First-principles data

formula  space group  method  result
Co4Ir5  Immm, #71  DFT-r2SCAN  unit cell volume (Z = 2) 231.7 Å³; volume per atom 12.87 Å³
YCoNi4  Cmmm, #65  MACE-MPA-0 (machine-learned potential)  unit cell volume 164.7 Å³; number of atoms in the cell 12
Al2BSb3  P3m1, #156  PET-OMAD-S (machine-learned potential)  unit-cell volume (6 atoms) 151.2 Å³
RuCuAl4  R-3m, #166  DFT-PBEsol  volume of the unit cell (hexagonal axes) 292.9 Å³; number of formula units Z 3